Simulation summary

Calculations on Co$_2$PtCuO$_4$ (#13) (2 + 2 superlattice) with r2SCAN meta-GGA yield a mean nearest-neighbour (NN) distance of platinum for a coordination number of 2 of 1.975 angstrom and a mean nearest-neighbour (NN) distance of copper for a coordination number of 2 of 1.923 angstrom.